First-principles data

r2SCAN+D3(BJ) predicts that ZrTi5W2Zn4 (space group I4/mmm) has a cell volume per atom of 15.8 A^3/atom.
DFT (LDA) predicts that PdNiLa2 (space group #123) has a cell volume per atom of 21.5 A^3/atom.
DFT-PBEsol predicts that Al2In3Sc3N8 (space group #10) has a cell volume per atom of 11.0 A^3/atom.
TM predicts that Al2GaPd2 (space group #164) has a cell volume per atom of 15.8 A^3/atom.